- Ta<sub>3</sub>NiAl<sub>2</sub>N (space group No. 227): r2SCAN energy above hull 0.0 meV/atom, cohesive energy 6.57 eV/atom, states at Fermi level 0.42 per eV per atom, unenhanced Sommerfeld coefficient 6.86 mJ/(mol K²), density 11.7 g/cm³, formation energy with spin-orbit coupling -0.791 eV/atom
- FeV2Se4 (space group C2/m): r2SCAN energy above hull 37 meV/atom, cohesive energy 4.25 eV/atom, states at Fermi level 0.19 per eV per atom, unenhanced Sommerfeld coefficient 3.08 mJ/(mol K²), density 5.81 g/cm³
- Eu<sub>2</sub>CoAl<sub>4</sub>Ge<sub>2</sub> (space group No. 139): r2SCAN energy above hull 0.0 meV/atom, cohesive energy 4.06 eV/atom, states at Fermi level 0.54 per eV per atom, unenhanced Sommerfeld coefficient 11.34 mJ/(mol K²), density 5.84 g/cm³
- ZrCrCo (space group No. 38): r2SCAN energy above hull 178 meV/atom, cohesive energy 4.67 eV/atom, states at Fermi level 0.81 per eV per atom, unenhanced Sommerfeld coefficient 5.73 mJ/(mol K²), density 7.37 g/cm³
- La<sub>3</sub>Ni<sub>13</sub>B<sub>2</sub> (space group No. 191): r2SCAN energy above hull 5 meV/atom, cohesive energy 5.03 eV/atom, states at Fermi level 0.47 per eV per atom, unenhanced Sommerfeld coefficient 20.0 mJ/(mol K²), density 8.36 g/cm³
- Ni<sub>5</sub>Rh<sub>6</sub>Pt (space group No. 65): r2SCAN energy above hull 54 meV/atom, cohesive energy 5.11 eV/atom, states at Fermi level 1.12 per eV per atom, unenhanced Sommerfeld coefficient 31.7 mJ/(mol K²), density 11.93 g/cm³, formation energy with spin-orbit coupling 0.022 eV/atom
- Hf<sub>3</sub>Ni<sub>2</sub>Pd<sub>2</sub>As<sub>4</sub> (space group No. 6): r2SCAN energy above hull 22 meV/atom, cohesive energy 5.18 eV/atom, states at Fermi level 0.08 per eV per atom, unenhanced Sommerfeld coefficient 2.1 mJ/(mol K²), density 10.35 g/cm³, formation energy with spin-orbit coupling -0.803 eV/atom
- Ti<sub>4</sub>NSe<sub>5</sub> (space group No. 12): r2SCAN energy above hull 118 meV/atom, cohesive energy 4.96 eV/atom, states at Fermi level 0.48 per eV per atom, unenhanced Sommerfeld coefficient 11.3 mJ/(mol K²), density 5.44 g/cm³
- Zr<sub>3</sub>Rh<sub>2</sub>PdZn<sub>2</sub>Al (space group No. 38): r2SCAN energy above hull 6 meV/atom, cohesive energy 5.04 eV/atom, states at Fermi level 0.74 per eV per atom, unenhanced Sommerfeld coefficient 15.66 mJ/(mol K²), density 8.06 g/cm³
- Y<sub>3</sub>Mg<sub>4</sub>Ni<sub>4</sub> (space group No. 71): r2SCAN energy above hull 85 meV/atom, cohesive energy 3.62 eV/atom, states at Fermi level 0.64 per eV per atom, unenhanced Sommerfeld coefficient 16.5 mJ/(mol K²), density 4.67 g/cm³
- SrNb<sub>3</sub>Se<sub>6</sub> (space group No. 193): r2SCAN+rVV10 energy above hull 0.0 meV/atom, cohesive energy 5.17 eV/atom, states at Fermi level 0.42 per eV per atom, unenhanced Sommerfeld coefficient 10.0 mJ/(mol K²), density 5.64 g/cm³
- GdPt<sub>2</sub>InSi (space group No. 129): r2SCAN energy above hull 0.0 meV/atom, cohesive energy 5.54 eV/atom, states at Fermi level 0.56 per eV per atom, unenhanced Sommerfeld coefficient 6.65 mJ/(mol K²), density 11.89 g/cm³, formation energy with spin-orbit coupling -1.033 eV/atom
- Ag<sub>5</sub>Al<sub>3</sub> (space group No. 25): r2SCAN energy above hull 37 meV/atom, cohesive energy 3.16 eV/atom, states at Fermi level 0.30 per eV per atom, unenhanced Sommerfeld coefficient 5.60 mJ/(mol K²), density 7.78 g/cm³
- V<sub>2</sub>Mo<sub>2</sub>Cr (space group No. 63): r2SCAN energy above hull 66 meV/atom, cohesive energy 4.86 eV/atom, states at Fermi level 0.55 per eV per atom, unenhanced Sommerfeld coefficient 6.55 mJ/(mol K²), density 8.22 g/cm³
- MgCuIn<sub>4</sub> (space group No. 140): r2SCAN energy above hull 40 meV/atom, cohesive energy 2.58 eV/atom, states at Fermi level 0.32 per eV per atom, unenhanced Sommerfeld coefficient 4.56 mJ/(mol K²), density 6.85 g/cm³
- TaPd<sub>2</sub>Ag (space group No. 123): r2SCAN energy above hull 94 meV/atom, cohesive energy 5.01 eV/atom, states at Fermi level 0.53 per eV per atom, unenhanced Sommerfeld coefficient 5.04 mJ/(mol K²), density 12.91 g/cm³, formation energy with spin-orbit coupling -0.247 eV/atom